Computed values

AlCo3Mn2 (space group No. 65), (100) biaxial strain, ε = +1.5% | r2SCAN meta-GGA | distance from aluminum to the furthest atom in its first coordination sphere 2.898 angstrom | strain along the (100) plane normal -0.794 %